Calculated properties

PBE run on TiCrCo2B2 [P-62m, hexagonal] finished: unit cell volume = 174.4 Å³, number of formula units Z = 3, volume per atom = 9.690 Å³